Calculated properties

Sr3CdO4 (space group Pm-3m, cubic) by MACE-MPA-0 (machine-learned potential) -> conventional cell volume (Z = 1) 132.3 Å³, volume per atom 16.54 Å³